DFT results

ScInSe₂ (No. 166); HSE06+SOC; undoped Seebeck coefficient with scattering by density of states (300 K): 736 μV/K; undoped Seebeck coefficient with scattering by density of states (600 K): 391 μV/K; undoped Seebeck coefficient with scattering by density of states (900 K): 271 μV/K
inverse perovskite Yb₃PbO; r2SCAN+SOC (remark: The undoped crystal's own electrons and holes change the coefficient by 10 μV/K or more up to 10²¹ per cm³ at 300 K, up to 10²¹ at 600 K and up to 10²¹ at 900 K, and the second set's often at heavier doping and lower temperature too. Those values, of which some even have their sign reversed, hang on the overlap, and on giving electrons and holes the same relaxation time. r2SCAN can close a real gap; The holes are so heavy that they may hop rather than move in bands, which the calculation assumes); undoped Seebeck coefficient with scattering by density of states (300 K): -86 μV/K; undoped Seebeck coefficient with scattering by density of states (600 K): -63 μV/K; undoped Seebeck coefficient with scattering by density of states (900 K): -56 μV/K
CaMgGe (No. 62); r2SCAN+SOC (remark: The undoped crystal's own electrons and holes change the coefficient by 10 μV/K or more up to 10¹⁸ per cm³ at 300 K, up to 10¹⁹ at 600 K and up to 10²⁰ at 900 K, and the second set's often at heavier doping and lower temperature too. Those values, of which some even have their sign reversed, hang on the gap, and on giving electrons and holes the same relaxation time. r2SCAN usually makes a gap too narrow. HSE06 gives these bands a gap of 0.27 eV); undoped Seebeck coefficient with scattering by density of states (300 K): 275 μV/K; undoped Seebeck coefficient with scattering by density of states (600 K): 140 μV/K; undoped Seebeck coefficient with scattering by density of states (900 K): 94 μV/K
Ag2BeSnSe4 (I-42m); r2SCAN+SOC (remark: The undoped crystal's own electrons and holes change the coefficient by 10 μV/K or more up to 10¹⁸ per cm³ at 300 K, up to 10¹⁹ at 600 K and up to 10²⁰ at 900 K, and the second set's often at heavier doping and lower temperature too. Those values, of which some even have their sign reversed, hang on the gap, and on giving electrons and holes the same relaxation time. r2SCAN usually makes a gap too narrow. HSE06 gives these bands a gap of 0.64 eV); undoped Seebeck coefficient with scattering by density of states (300 K): -245 μV/K; undoped Seebeck coefficient with scattering by density of states (600 K): -118 μV/K; undoped Seebeck coefficient with scattering by density of states (900 K): -78 μV/K